Calculated properties

| compound | symmetry | theory | result |
|---|---|---|---|
| NaInPo2 | I-42d, tetragonal | PBE | unit cell volume 691.8 Å³; number of formula units Z 4; volume per atom 43.24 Å³ |
| CdGa4Bi4S | R3m, rhombohedral | r2SCAN+rVV10 | unit cell volume (hexagonal axes, Z = 3) 906.6 Å³; volume per atom 30.22 Å³ |
| Pt3Te2 | R32 | PBEsol | unit cell volume (hexagonal axes, 15 atoms) 311.8 Å³ |
| Mg2Hg4S2Te3Se | P1, triclinic | PET-OMat-S+D3(BJ) (machine-learned potential) | unit cell volume (Z = 1) 357.5 Å³; volume per atom 29.79 Å³ |
| Sr2Al2Si | C2/m, monoclinic | r²SCAN | volume of the unit cell 557.8 Å³; number of atoms in the cell 20 |
| TaCoSi | Pnma, orthorhombic | PBEsol | volume of the conventional unit cell 155.3 Å³; number of formula units Z 4 |
| Ba3AlS4Cl | Pnma, orthorhombic | r2SCAN+rVV10 | unit cell volume 985.0 Å³; number of formula units Z 4 |
| KTbMo2O8 | Pbcn | r²SCAN | unit cell volume 746.4 Å³; number of formula units Z 4 |
| Hf2Pd2Al | P4/mbm, tetragonal | r²SCAN | unit cell volume (10 atoms) 181.5 Å³; volume per atom 18.15 Å³ |
| RbNa2AsO4 | I222, orthorhombic | r²SCAN | unit-cell volume 249.9 Å³; number of atoms in the cell 16; volume per atom 15.62 Å³ |
| CaPb3Se4 | Cmmm, orthorhombic | HSEsol | cell volume V (Z = 2) 444.2 Å³ |
| Ba2LaTaO6 | C2/m, monoclinic | HSE06 | cell volume V 321.8 Å³; number of atoms in the cell 20 |